Calculations on Sr₃Ge₄ (Immm, #71) with DFT-r2SCAN yield a mean Bader charge (Sr) of 1.32 e and a mean Bader charge (Ge) of -0.99 e.
Calculations on electrons in K2PtBr4 (P4/mmm) with r²SCAN with spin–orbit coupling yield a Seebeck coefficient at 900 K (doping 1e+18 per cm³) of -657 μV/K, a Seebeck coefficient at 900 K (doping 1e+19 per cm³) of -460 μV/K, a Seebeck coefficient at 900 K (doping 1e+20 per cm³) of -266 μV/K and a Seebeck coefficient at 900 K (doping 1e+21 per cm³) of -92 μV/K.
Calculations on TiMn₂Li₃Se₆ (C2/m, #12) with DFT-r2SCAN yield a nearest neighbours (Ti–Se) of 2.57 Å, a nearest neighbours (Mn–Se) of 2.64 Å and a nearest neighbours (Li–Se) of 2.72 Å.
Calculations on negative charge carriers (e⁻) in ZnSrPF (P4/nmm, #129) with HSE06 with spin–orbit coupling yield a Seebeck coefficient at 900 K (doping 1e+18 per cm³) of -524 μV/K, a Seebeck coefficient at 900 K (doping 1e+19 per cm³) of -327 μV/K and a Seebeck coefficient at 900 K (doping 1e+20 per cm³) of -148 μV/K.
Calculations on N on O's site next to Zr on La's site in hexagonal La2O3 (P-3m1) with DFT-HSE06 (remark: the host may rearrange around N_O(+2)) yield a binding energy (positive if they attract) (N_O(+2) + Zr_La(+1) → N_O–Zr_La(+3)) of 0.57 eV.
Calculations on GaY₈P₃Te₄ (R3̄m, #166) with r²SCAN+rVV10 yield a mean Bader charge (Y) of 1.74 e, a mean Bader charge (Ga) of -2.15 e, a mean Bader charge (P) of -2.03 e and a mean Bader charge (Te) of -1.41 e.
Calculations on V₃CrP₄ (Pm, #6) (ε_biax = +1% in the (001) plane) with PBEsol+DMFT yield a largest lasting moment of a d shell in the paramagnet of 0.338 μB, a largest instantaneous moment of a d shell of 1.997 μB and a mass enhancement of the quasiparticles of 1.347.
Calculations on RuCoMn₄ (Cmmm, #65) with DFT-r2SCAN yield a formation energy of -0.10 eV/atom.
With r²SCAN+U+rVV10, we obtain for ScNiCsBr₆ (P312, #149) a calculated least direct gap of 3.08 eV.
With r²SCAN shifted to the HSE06 gap, we obtain for SnNa₅As₃ (P2₁/c, #14) a calculated onset above band gap of 0.14 eV, an onset of direct absorption at 10 per μm of 1.82 eV, a direct absorption at 589 nm of 18 per μm and an efficiency of an ideal solar cell 0.5 μm thick by direct absorption of 28.9 %.
With DFT-r2SCAN, we obtain for Nd3MnAlS7 (P63) (at 600 K) a lattice thermal conductivity of 1.0 W/(m K), an isotopically pure lattice thermal conductivity of 1.1 W/(m K), a lattice thermal conductivity in 100 nm grains of 0.87 W/(m K), a lattice thermal diffusivity of 0.58 mm²/s, an isochoric heat capacity of 1.82 MJ/(m³ K) and a heat capacity weighted anharmonic linewidth percent of frequency of 5.3.
Calculations on amorphous Ga53Sn36Zn11 oxide with DFT-r2SCAN (remark: a learned potential made the glass) yield a static dielectric constant of 13.636.
Calculations on PtZn8 (I4/mmm) with DFT-r2SCAN yield an elastic constant (C11) of 160 GPa, an elastic constant (C12) of 86.9 GPa, an elastic constant (C13) of 95.7 GPa, an elastic constant (C33) of 153 GPa, an elastic constant (C44) of 34.6 GPa and an elastic constant (C66) of 30.0 GPa.
With MACE-MPA-0 (machine-learned potential), we obtain for CuSr₂Ge (R3m, #160) a volume of 33.1 Å³/atom.
With DFT-r2SCAN, we obtain for CdCoC4N4Se4 (I-4) a mean electron effective mass of 1.98 m_e.
Calculations on Pt₃SnS₈ (P3̄m1, #164) with DFT (LDA) yield a calculated band gap of 0.73 eV.
With DFT-PBEsol, we obtain for Ni₃CoFe₆ (Amm2, #38) a density of 8.776 g/cm³, a mean distance to the nearest neighbour of 2.456 Å, a lattice constant a of 3.479 Å, a lattice constant b of 3.466 Å, a lattice constant c of 17.89 Å and a mean distance from Co to its 8 nearest neighbours of 2.460 Å.
With DFT-r2SCAN, we obtain for AgZn3F8 (Cm) an electron density of states mass of 4.8 m_e, an effective density of conduction states at 300 K of 2.7e+20 per cm³, a distance to the next conduction band of its spin of 3.49 eV, a distance to the conduction bottom of the other spin of 3.40 eV, a hole mass of 3.1 m_e and a hole density of states mass of 4.9 m_e.
Calculations on C₁₃H₁₅NO₅S (P1̄, #2) with r²SCAN+rVV10 yield a formation energy of -0.27 eV/atom.
With DFT-r2SCAN, we obtain for the (110) surface of Nb3Cr3N (Fd-3m) (ending in half a plane of Cr over 2 Nb) a work function of 3.84 eV.
With DFT-r2SCAN, we obtain for BaSnP₂O₈ (C2/m, #12) an elastic constant (C44) of 41.6 GPa, an elastic constant (C55) of 34.8 GPa, an elastic constant (C66) of 43.5 GPa, an elastic constant (C15) of -15.8 GPa, an elastic constant (C25) of -14.0 GPa and an elastic constant (C35) of -14.6 GPa.
Calculations on InZn₃Rh₄ (R3̄m, #166) with DFT-r2SCAN yield a states at the Fermi level of 0.39 per eV per atom.
Calculations on PbSn₄Se₅ (I4/m, #87) (pressure: 8 GPa) with DFT-HSE06 yield a volume of 24.5 Å³/atom.
Calculations on Nd3TiSb5 (P63/mcm) with r²SCAN+rVV10 yield an interband ε2 (0.5 eV) of 25, an interband ε2 (0.75 eV) of 29, an interband ε2 (1 eV) of 21, an interband ε2 (1.25 eV) of 18, an interband ε2 (1.5 eV) of 24 and an interband ε2 (2 eV) of 22.